{"compound": "Mo2NbTa3", "space_group": "#123", "method": "r²SCAN", "volume of the conventional unit cell [Å³]": 102.6, "number of formula units Z": 1}
{"compound": "GaNb6Ni", "space_group": "#200", "method": "r²SCAN", "volume of the conventional unit cell [Å³]": 134.0, "number of atoms in the cell": 8, "volume per atom [Å³]": 16.75}